DFT results

## LiMg<sub>2</sub>Sc<sub>2</sub>AsS<sub>4</sub> [C2/m], carriers: holes
HSE06 without spin-orbit coupling, averaged at 300 K, over all directions results
mean hole mass in HSE06 without spin-orbit coupling: 0.44 mₑ